r2SCAN with HSE06 band edges run on KZn4P3 (potassium zinc phosphide) [R-3m, No. 166], point defect O_P, 6c position, (x, y, z) = (0, 0, 0.27), growth chemical potentials minimizing the defect's E_form finished: formation energy with Fermi level at valence band top (charge +1) = 1.15 eV, formation energy with Fermi level at valence band top (charge -1) = 3.18 eV